{"compound": "Al₂PSbO₈", "space_group": "Cmmm", "method": "MACE-MPA-0 (machine-learned potential)", "lowest zone-center optical phonon frequency (negative if imaginary) [1/cm]": 178.4}
{"compound": "MgAg₂GeSe₄", "space_group": "I4̄", "system": "+0.8% uniaxial strain along [100]", "method": "r2SCAN", "lowest zone-center optical phonon frequency (negative if imaginary) [1/cm]": 20.38}
{"compound": "AlB2-type hafnium diboride", "method": "HSE06", "lowest zone-center optical phonon frequency (negative if imaginary) [1/cm]": 455.8}
{"compound": "Rh₂AgZn₃", "space_group": "Cmmm", "method": "HSE06", "lowest zone-center optical phonon frequency (negative if imaginary) [1/cm]": 85.50}
{"compound": "sulfur(IV) oxide", "space_group": "P2₁2₁2₁", "system": "+1.5% shear strain between [001] and [010]", "method": "rVV10", "lowest zone-center optical phonon frequency (negative if imaginary) [1/cm]": 58.62}
{"compound": "Ga₂B₄As₃Bi₃", "space_group": "P3m1", "method": "PBEsol", "lowest zone-center optical phonon frequency (negative if imaginary) [1/cm]": 38.50}
{"compound": "silver orthoarsenate", "space_group": "P4̄3n", "method": "PET-OMAD-S (machine-learned potential)", "lowest zone-center optical phonon frequency (negative if imaginary) [1/cm]": -33.22}
{"compound": "RhNi₄Al₅", "space_group": "P4/mmm", "method": "PET-OMat-S (machine-learned potential)", "lowest zone-center optical phonon frequency (negative if imaginary) [1/cm]": 86.94}
{"compound": "CsMg₄Sb₃", "space_group": "P4/mmm", "method": "MACE-MPA-0 (machine-learned potential)", "lowest zone-center optical phonon frequency (negative if imaginary) [1/cm]": 37.70}
{"compound": "ZrMo3C4", "space_group": "I4/mmm", "method": "PBEsol", "lowest zone-center optical phonon frequency (negative if imaginary) [1/cm]": 94.90}
{"compound": "CoSb2-type iridium dinitride", "system": "+2.4% uniaxial strain along [010]", "method": "PBEsol", "lowest zone-center optical phonon frequency (negative if imaginary) [1/cm]": 173.1}
{"compound": "C54 TiSi2", "space_group": "Fddd", "system": "+2.4% uniaxial strain along [100]", "method": "HSE06", "lowest zone-center optical phonon frequency (negative if imaginary) [1/cm]": 179.5}
{"compound": "KZn₂BO₃Cl₂", "space_group": "R32", "system": "+1.5% biaxial strain in the (0001) plane, other dimensions held", "method": "PBE0", "lowest zone-center optical phonon frequency (negative if imaginary) [1/cm]": 48.56}
{"compound": "Ba₂LaNbO₆", "space_group": "R3̄", "method": "r2SCAN", "lowest zone-center optical phonon frequency (negative if imaginary) [1/cm]": 29.54, "direction-averaged optical dielectric constant": 4.487, "n∞ (orientational average)": 2.118, "birefringence Δn (ne − no)": -0.025}
{"compound": "MnSTe", "space_group": "F-43m", "system": "on the lattice of ReSTe", "method": "PBEsol", "lowest zone-center optical phonon frequency (negative if imaginary) [1/cm]": 88.56}
{"compound": "CuAl2-type Ta₂Ni", "system": "+3% biaxial strain in the (001) plane", "method": "r2SCAN", "lowest zone-center optical phonon frequency (negative if imaginary) [1/cm]": 67.63}